crystal, space group, case, functional, remark, result, measured
trigonal In2AlN3, P-3m1, ε_biax = +0.8% in the (0001) plane, DFT (r2SCAN), -, "lowest ω_opt(Γ) (< 0 if imaginary) 114.3 1/cm; average lattice thermal conductivity at 300 K 6.376 W/m·K; phonon thermal conductivity perpendicular to the c-axis at 300 K 5.951 W/m·K; lattice thermal conductivity κ_L along c at 300 K 7.226 W/m·K; isotopically pure lattice thermal conductivity κ_pure at 300 K, averaged over x, y and z 6.379 W/m·K", -
tetragonal Ba3Ga2O6, I4/mmm, constrained to the Sr3Ga2O6 lattice, DFT (PBEsol), -, lowest ω_opt(Γ) (< 0 if imaginary) 69.30 1/cm, -
trigonal BaSrCa2O2Se2, P3m1, -, DFT (PBEsol), -, lowest ω_opt(Γ) (< 0 if imaginary) 50.66 1/cm; direction-averaged optical dielectric constant 4.327; static refractive index n(0) averaged over directions 2.080; refractive index difference n_e − n_o -0.018, -
post-perovskite MgGeO3, -, uniaxial strain ε = +2.25% along [010], DFT (r2SCAN), -, lowest ω_opt(Γ) (< 0 if imaginary) 114.0 1/cm; direction-averaged optical dielectric constant 3.659; static refractive index n(0) averaged over directions 1.913, "unstrained MgGeO3 (phase not stated): refractive index 1.755 (at 589 nm, middle principal value)"
rhombohedral HfMoS4, R3m, -, r2SCAN+D3(BJ), -, lowest ω_opt(Γ) (< 0 if imaginary) 26.18 1/cm, -
rhombohedral KPtF6, R-3m, -, SevenNet-l3i5 (machine-learned potential), -, lowest ω_opt(Γ) (< 0 if imaginary) -46.30 1/cm, -
Pt2Mo-type VNi2, Immm, "-2.4% biaxial strain in the (001) plane, other dimensions held", MEAM (force field), doubtful: it relaxed to a cell whose proportions differ from the given one's by over 8%, lowest ω_opt(Γ) (< 0 if imaginary) 229.6 1/cm, -
cubic Ti6Al2C, Fm-3m, -, DFT (PBEsol), -, lowest ω_opt(Γ) (< 0 if imaginary) 113.6 1/cm, -
tetragonal Mg6NiPtPd4, I4/mmm, uniaxial strain ε = -1.6% along [001], DFT (PBEsol), -, lowest ω_opt(Γ) (< 0 if imaginary) 83.58 1/cm, -
monoclinic MgBe2SeS2, Cc, uniaxial strain ε = +2.4% along [001], DFT (PBEsol), -, lowest ω_opt(Γ) (< 0 if imaginary) 87.91 1/cm, -
rhombohedral B4Al3NP6, R3m, -, DFT (r2SCAN), -, lowest ω_opt(Γ) (< 0 if imaginary) 72.88 1/cm, -
rhombohedral Cd3HgS3Se, R3m, -, DFT (LDA), -, lowest ω_opt(Γ) (< 0 if imaginary) 33.00 1/cm, -
rhombohedral Sc2GeSe, R-3m, strained +3.38% in shear between [0001] and [1-100], SevenNet-l3i5 (machine-learned potential), -, lowest ω_opt(Γ) (< 0 if imaginary) 103.3 1/cm, -
tetragonal Al2CS, P-4m2, -, DFT (LDA), -, lowest ω_opt(Γ) (< 0 if imaginary) 220.5 1/cm, -
orthorhombic MgCdSeS, Pmm2, ε_biax = -2.25% in the (001) plane, DFT (r2SCAN), -, lowest ω_opt(Γ) (< 0 if imaginary) 37.41 1/cm, -
rhombohedral Nb3Mo3PbGe, R3, -, DFT (PBEsol), -, lowest ω_opt(Γ) (< 0 if imaginary) 104.8 1/cm, -
rhombohedral Na2HfWO6, R-3, -, DFT (r2SCAN), doubtful: two programs disagree under PBEsol, lowest ω_opt(Γ) (< 0 if imaginary) -31.19 1/cm, -
trigonal Mg2CdP2, P3m1, -, PET-OMat-S (machine-learned potential), -, "lowest ω_opt(Γ) (< 0 if imaginary) 107.7 1/cm; average lattice thermal conductivity at 300 K 1.196 W/m·K; phonon thermal conductivity perpendicular to the c-axis at 300 K 1.182 W/m·K; lattice thermal conductivity κ_L along c at 300 K 1.225 W/m·K; isotopically pure lattice thermal conductivity κ_pure at 300 K, averaged over x, y and z 1.200 W/m·K", -
Mg2CdS3, Cc, on the lattice of Mg2ZnS3, DFT (r2SCAN), -, lowest ω_opt(Γ) (< 0 if imaginary) 43.36 1/cm; direction-averaged optical dielectric constant 4.283; static refractive index n(0) averaged over directions 2.070, -
hexagonal HfNbC2, P-6m2, -, hybrid DFT (HSE06), -, lowest ω_opt(Γ) (< 0 if imaginary) 210.7 1/cm, -
orthorhombic BS, Fmm2, constrained to the BSe lattice, rVV10, -, lowest ω_opt(Γ) (< 0 if imaginary) 180.8 1/cm, -
In4GaSb5, R3m, -, DFT (r2SCAN), -, lowest ω_opt(Γ) (< 0 if imaginary) 26.76 1/cm, -
trigonal Ni2Cd3, P-3m1, constrained to the Pd2Cd3 lattice, DFT (PBEsol), -, lowest ω_opt(Γ) (< 0 if imaginary) 71.07 1/cm, -
tetragonal Sc4RuAg3, P4/mmm, -, DFT (PBEsol), -, lowest ω_opt(Γ) (< 0 if imaginary) 62.41 1/cm, -
orthorhombic NbRuMo2, Imm2, -, DFT (PBEsol), -, lowest ω_opt(Γ) (< 0 if imaginary) 90.04 1/cm; λ 1.087; electronic mean free path at T = 300 K 2.882 nm, -
LaNi3Cu2, P6/mmm, -2.4% biaxial strain in the (0001) plane, DFT (r2SCAN), -, lowest ω_opt(Γ) (< 0 if imaginary) 46.56 1/cm, -
AuRhO2, P63/mmc, -, MACE-MPA-0 (machine-learned potential), -, lowest ω_opt(Γ) (< 0 if imaginary) 52.54 1/cm, -
K2CdSiSe4, I-42m, on the lattice of Ag2CdSiSe4, DFT (r2SCAN), -, lowest ω_opt(Γ) (< 0 if imaginary) -69.13 1/cm, -
Ge9C, R3m, -0.8% uniaxial strain along [0001], DFT (r2SCAN), -, lowest ω_opt(Γ) (< 0 if imaginary) 50.97 1/cm, -
monoclinic PdTeSe, P2_1/c, "uniaxial strain ∥ [010]: +1.6%, transverse dimensions constant", rVV10, -, lowest ω_opt(Γ) (< 0 if imaginary) 52.29 1/cm, -
SrPb2Bi, P4/mmm, +1.6% biaxial strain in the (110) plane, PET-OMat-S (machine-learned potential), -, lowest ω_opt(Γ) (< 0 if imaginary) 16.91 1/cm, -
tetragonal CaMo2O4, I4_1/amd, -, hybrid DFT (HSE06), -, lowest ω_opt(Γ) (< 0 if imaginary) -123.3 1/cm, -